DFT results

monoclinic Na2In2SiS6 (Cc, #9) | r²SCAN | second-order elastic constant C11 41.0 GPa | second-order elastic constant C12 24.2 GPa | second-order elastic constant C13 19.4 GPa | second-order elastic constant C22 30.2 GPa | second-order elastic constant C23 13.3 GPa | second-order elastic constant C33 44.3 GPa
La5Si2O12 (C2/m) | PBEsol | E_form -3.1 eV/atom
triclinic Gd2Zn(SO4)2(TeO3)2(011) slab (P-1, #2), O-terminated, with a half layer of S2O2, O, O and Gd beneath | r²SCAN | site-projected magnetic moment of the outermost Gd atoms 6.84 μ_B
monoclinic Li4FeRuO6 (C2, #5) | r2SCAN+U | VB1–VB2 splitting in the spin channel of the VBM 0.00 eV
orthorhombic Sc4LiCu (Cmmm, #65) | r²SCAN | electronic DOS in a window of about ±0.2 eV centered on the Fermi energy 0.929 states/eV per atom | spin polarization near the Fermi level 28.85 % | maximum spin magnetic moment on a single atom 0.418 μ_B
PdTiO4 (I41md) | r²SCAN | electron DOS effective mass 1.5 mₑ | effective conduction band density of states (300 K) 4.6e+19 cm⁻³ | CB1–CB2 separation 0.21 eV | effective mass (holes) 2.1 mₑ | hole DOS mass mdh 3.2 mₑ | NV (300 K) 1.4e+20 cm⁻³
LaAg2In2 (I4/mmm) | WC | electronic DOS in a window of about ±0.4 eV centered on the Fermi energy 0.635 states/eV per atom
tetragonal YbAg2 (I4/mmm, #139) | r²SCAN | g(EF) 1.09 per eV per atom
orthorhombic Rb2AgNbS4 (Fddd, #70), vacant sulfur site (VS) | r2SCAN+rVV10 with HSE06 band edges (remark: further charges may be stable) | unpaired electron number in the q = +1 state 1 | unpaired electron number in the q = 0 state 0.00
amorphous Sb23Te42S35 | r2SCAN+rVV10 (remark: a learned potential made the glass) | density 4.898 g/cm3 | Young's modulus 20.655 GPa | mean coordination number ⟨r⟩ 2.380 | bond length (mean) 2.631 Å | per-atom formation energy -0.045 eV/atom
monoclinic GaZrBr7 (Pc, #7) | r2SCAN+rVV10 | E_form -1.3 eV/atom
tetragonal SrCdO2 (P4/mmm, #123) | SevenNet-l3i5 (machine-learned potential) | E_form -1.8 eV/atom